{"formula": "Ga5PSb4", "sg": "R3m", "xc": "HSEsol", "calculated VBM–CBM gap [eV]": 0.0}
{"formula": "a-Al₂O₃–K₂O–SiO₂–SrO (35.7 mol% Al₂O₃, 19.4 mol% K₂O, 24.8 mol% SiO₂, 20.2 mol% SrO)", "xc": "r2SCAN+rVV10", "remark": "a learned potential made the glass; this method failed its lab check; its conductivities tend to be low", "vibrational thermal conductivity at 600 K in the Allen–Feldman model [W/(m K)]": 0.808}
{"formula": "SrCuH₃", "sg": "Cmc2₁, No. 36", "case": "at 10 GPa", "xc": "DFT (PBEsol)", "lowest zone-centre optic mode frequency (negative when imaginary) [cm⁻¹]": 113.1, "orientationally averaged electronic relative permittivity ε_r,∞": 7.406, "directionally averaged long-wavelength refractive index": 2.721}
{"formula": "Sc₈SiSe₄S₃", "sg": "R-3m, No. 166", "xc": "r2SCAN meta-GGA", "remark": "metallic, and in good metals electrons carry most of the heat", "B/G ratio": 1.61, "speed of longitudinal sound waves [km/s]": 6.24, "transverse acoustic velocity [km/s]": 3.64, "mean sound speed [km/s]": 4.03, "Debye temperature (Θ_D) [K]": 447, "minimum lattice thermal conductivity [W/(m K)]": 1.0}
{"formula": "SrPdAl₃ (100)", "sg": "I4mm, No. 107", "case": "thickness t = 13.0 Å", "xc": "HSE06 hybrid DFT", "remark": "doubtful", "electronic DOS in a window of about ±0.2 eV centered on the Fermi energy [states/eV per atom]": 0.404}
{"formula": "trigonal Cs₃Bi₂Br₉", "case": "substitutional O impurity at the Br site (OBr), 3e site, x = 0.5, y = 0, z = 0, in the growth limit that most favours the defect", "xc": "r2SCAN+rVV10 with HSE06 band edges", "formation energy ΔE_f with the Fermi level at the center of the bandgap [eV]": 1.39}
{"formula": "CaIn₂As₂", "sg": "R-3m, No. 166", "case": "n-type carriers", "xc": "HSE06 + SOC", "largest ratio of power factor to scattering time at 300 K [×10¹⁰ W/(m K² s)]": 5.3, "largest ratio of power factor to scattering time at 600 K [×10¹⁰ W/(m K² s)]": 20}
{"formula": "Ba₃Pb₂(BO₃)₃Br", "sg": "C222₁, No. 20", "xc": "r2SCAN meta-GGA", "shear modulus [GPa]": 24.4, "elastic modulus [GPa]": 63.3, "Poisson's ratio": 0.30, "ρ_calc [g/cm^3]": 5.90, "hydrostatic bulk modulus [GPa]": 52.3, "A^U": 0.14}